Compound	Symmetry	Functional	Result
CsNaTl2Cl4	Imma	r²SCAN+rVV10	absolute value of eQV_zz/h at the sodium nucleus 1.32 MHz; highest Na NQR frequency 0.670 MHz
monoclinic KMnNpTe₃	P2₁/m, no. 11	r²SCAN+rVV10	absolute value of eQV_zz/h at the manganese nucleus 14.1 MHz; highest Mn NQR frequency 4.07 MHz
monoclinic Pd₂Pt₈Ru	C2/m, no. 12	r²SCAN	absolute value of eQV_zz/h at the palladium nucleus 10.9 MHz; highest Pd NQR frequency 2.89 MHz
Sr(NH3)2Cl2	C2/m	r²SCAN+rVV10	absolute value of eQV_zz/h at the nitrogen nucleus 3.54 MHz; highest N NQR frequency 2.69 MHz; electric field gradient Vzz at Cl -1.77 ×10²¹ V/m²; asymmetry parameter η of the Cl EFG tensor 0.16; absolute value of eQV_zz/h at the chlorine nucleus 3.50 MHz; highest Cl NQR frequency 1.76 MHz
orthorhombic C₆H₈BKN₄	Cmc2₁, no. 36	r²SCAN+rVV10	absolute value of eQV_zz/h at the boron nucleus 1.38 MHz; highest B NQR frequency 0.736 MHz
orthorhombic AlAs₂Na₃	Ibam, no. 72	r²SCAN	absolute value of eQV_zz/h at the arsenic nucleus 60.7 MHz; highest As NQR frequency 30.5 MHz
rhombohedral Au₄CaMgSn₂	R3̄m, no. 166	r²SCAN	absolute value of eQV_zz/h at the magnesium nucleus 3.27 MHz; highest Mg NQR frequency 0.982 MHz; electric field gradient Vzz at Sn 7.86 ×10²¹ V/m²; asymmetry parameter η of the Sn EFG tensor 0.00
La2Ru2Si2C	C2/m	r²SCAN	absolute value of eQV_zz/h at the ruthenium nucleus 31.0 MHz; highest Ru NQR frequency 9.04 MHz; electric field gradient Vzz at Si 3.63 ×10²¹ V/m²; asymmetry parameter η of the Si EFG tensor 0.58; electric field gradient Vzz at C -3.14 ×10²¹ V/m²; asymmetry parameter η of the C EFG tensor 0.21
KBiSe2	R-3m	r²SCAN+rVV10	absolute value of eQV_zz/h at the bismuth nucleus 16.0 MHz; highest Bi NQR frequency 2.67 MHz; electric field gradient Vzz at Se -2.03 ×10²¹ V/m²; asymmetry parameter η of the Se EFG tensor 0.00
tetragonal As₂NbRuSr	I4̄m2, no. 119	r²SCAN	absolute value of eQV_zz/h at the niobium nucleus 64.1 MHz; highest Nb NQR frequency 10.7 MHz; electric field gradient Vzz at Ru 8.80 ×10²¹ V/m²; asymmetry parameter η of the Ru EFG tensor 0.00; absolute value of eQV_zz/h at the ruthenium nucleus 97.9 MHz; highest Ru NQR frequency 29.4 MHz
monoclinic C₄H₅GdN₂O₇S	P2₁/c, no. 14	r²SCAN+rVV10	absolute value of eQV_zz/h at the sulfur nucleus 3.45 MHz; highest S NQR frequency 1.95 MHz
MnGaSn	I4/mmm	r²SCAN	absolute value of eQV_zz/h at the gallium nucleus 10.1 MHz; highest Ga NQR frequency 5.04 MHz; electric field gradient Vzz at Sn -11.2 ×10²¹ V/m²; asymmetry parameter η of the Sn EFG tensor 0.00
hexagonal BCoTi	P6̄2m, no. 189	r²SCAN	absolute value of eQV_zz/h at the cobalt nucleus 2.82 MHz; highest Co NQR frequency 0.562 MHz
cubic Cs₂F₆NaNb	Fm3̄m, no. 225	r²SCAN	absolute value of eQV_zz/h at the sodium nucleus 0.598 MHz; highest Na NQR frequency 0.299 MHz; electric field gradient Vzz at Nb -12.0 ×10²¹ V/m²; asymmetry parameter η of the Nb EFG tensor 0.00; absolute value of eQV_zz/h at the niobium nucleus 92.7 MHz; highest Nb NQR frequency 15.4 MHz
tetragonal Al₂Pd₉Sr	I4₁/amd, no. 141	r²SCAN	absolute value of eQV_zz/h at the aluminum nucleus 6.34 MHz; highest Al NQR frequency 1.88 MHz
KHTeO3	P-1	r²SCAN	absolute value of eQV_zz/h at the hydrogen nucleus 0.190 MHz; highest H NQR frequency 0.146 MHz; electric field gradient Vzz at Te -52.9 ×10²¹ V/m²; asymmetry parameter η of the Te EFG tensor 0.62